Simulation summary

Bi1 O4 Ta1 in No. 2, (011̄) slab, terminated by O over O and TaO | r2SCAN meta-GGA | filled surface-state position with respect to the VB maximum 0.15 eV | average surface stress (fxx + fyy)/2 (positive in tension) -0.5 N/m
Au1 H3 Na1 in No. 2 | r²SCAN+rVV10 | hole mass 30° off the a-axis 0.28 m0 | hole mass mh at 11 degrees from [111̄] 0.90 m0 | hole mass mh at 14 degrees from [011] 9.6 m0
ordered Cd₀.₈Zn₀.₂S₀.₈Se₀.₂ in No. 160 | DFT-LDA | hole effective mass (harmonic mean over directions) 0.232 m0
PaOI3 in C2/m | r²SCAN+rVV10 | energy above the convex hull 0.0 meV/atom | cohesive energy of the solid 4.71 eV per atom | theoretical density 5.99 g/cm^3 | ΔEf with SOC -1.909 eV per atom